compound & symmetry & case & functional & remark & result \\
\hline
CoFe5 & Cmmm, No. 65 & (130)-oriented surface, top layer 3 Fe, then Fe2Co and, on the other side, top layer Fe2Co, then 3 Fe & r2SCAN meta-GGA & - & mean surface energy 2.64 J/m²; mean tensile surface stress averaged over directions 2.1 N/m \\
calcium tetraboride (CaB4) & P4/mbm, No. 127 & (110)-oriented surface, top layer Ca2B2, then B and, on the other side, top layer B, then 2 B & r2SCAN meta-GGA & - & mean surface energy 2.25 J/m²; mean tensile surface stress averaged over directions -0.2 N/m \\
ScSn2 & I41/amd, No. 141 & (001)-oriented surface, top layer 2 Sn, then Sc and, on the other side, top layer Sc, then Sn & r2SCAN meta-GGA & - & mean surface energy 0.80 J/m²; mean tensile surface stress averaged over directions 0.5 N/m \\
L12 Ni3Pt & Pm-3m & (110) surface, ending in NiPt over 2 Ni and, on the other side, ending in 2 Ni over NiPt & r2SCAN meta-GGA & - & mean surface energy 2.25 J/m²; mean tensile surface stress averaged over directions 1.4 N/m \\
GeRuTi & Ima2, No. 46 & (110)-oriented surface, top layer Ru, then Ti and, on the other side, top layer Ti, then RuGe & r2SCAN meta-GGA & - & mean surface energy 2.08 J/m²; mean tensile surface stress averaged over directions -0.9 N/m \\
B2LaRh3 & P6/mmm, No. 191 & (10-11)-oriented surface, top layer Rh, then B and, on the other side, top layer B, then LaRh2 & r2SCAN meta-GGA & - & mean surface energy 1.47 J/m²; mean tensile surface stress averaged over directions 0.0 N/m \\
AuGeTb & P63mc, No. 186 & (0001)-oriented surface, top layer Au, then Ge and, on the other side, top layer Tb, then Ge & r2SCAN meta-GGA & - & mean surface energy 1.41 J/m²; mean tensile surface stress averaged over directions 0.8 N/m \\
Hf2S3 & Cc, No. 9 & (30-1)-oriented surface, top layer Hf2S3, then Hf2S3 & r2SCAN meta-GGA & - & mean surface energy 1.10 J/m²; mean tensile surface stress averaged over directions -0.2 N/m \\
Cu3LaO12Ru4 & Im-3, No. 204 & (110)-oriented surface, top layer a half layer of O, then 2 O and O and, on the other side, top layer a half layer of O, then O & r2SCAN meta-GGA & - & mean surface energy 1.54 J/m²; mean tensile surface stress averaged over directions 1.6 N/m \\
Ca2Ga3Pt2Sn & Cm, No. 8 & (001)-oriented surface, top layer a half layer of Ga, then Pt and, on the other side, top layer a half layer of Ga, then Sn & r2SCAN meta-GGA & - & mean surface energy 1.04 J/m²; mean tensile surface stress averaged over directions 1.1 N/m \\
ScCr6Ge6 & Amm2 & (011) surface, ending in 2 Ge over Sc and, on the other side, ending in 2 Ge over 2 Cr & r2SCAN meta-GGA & - & mean surface energy 1.31 J/m²; mean tensile surface stress averaged over directions 0.1 N/m \\
Cr3NPd & P-4m2, No. 115 & (101)-oriented surface, top layer 2 Cr, then CrPdN and, on the other side, top layer CrPdN, then 2 Cr & r2SCAN meta-GGA & - & mean surface energy 2.16 J/m²; mean tensile surface stress averaged over directions 1.8 N/m \\
Fe12Hf2P7 & P-6, No. 174 & (11-20)-oriented surface, top layer P, then Fe and, on the other side, top layer Fe, then Fe2P & r2SCAN meta-GGA & - & mean surface energy 2.11 J/m²; mean tensile surface stress averaged over directions -0.3 N/m \\
Cu4HfTe4 & I-42m & (101) surface, ending in half a plane of Cu over Te & r²SCAN+rVV10 & - & mean surface energy 0.58 J/m²; mean tensile surface stress averaged over directions -0.3 N/m \\
Nd5Ga3 & I4/mcm & (101) surface, ending in Nd over Nd and Ga and, on the other side, ending in Nd over Ga & r2SCAN meta-GGA & - & mean surface energy 1.01 J/m²; mean tensile surface stress averaged over directions 0.7 N/m \\
beta-O4Sr2V & - & (100)-oriented surface, top layer O, then SrO and, on the other side, top layer O, then Sr, SrO, SrO, VO, O, O, VO, SrO, SrO, Sr, O, SrO2, V, O, O, V and SrO & r²SCAN+U & The ionisation energy lies outside the usual range, so it may be wrong & mean surface energy 0.90 J/m²; filled surface states above valence top 0.36 eV; empty surface states below conduction bottom 0.22 eV; mean tensile surface stress averaged over directions 0.2 N/m \\